{"formula": "PbO", "case": "aluminum-for-lead substitution in a sheet, x_Al = 25%", "xc": "MS2", "remark": "doubtful", "electron affinity [eV]": 2.1}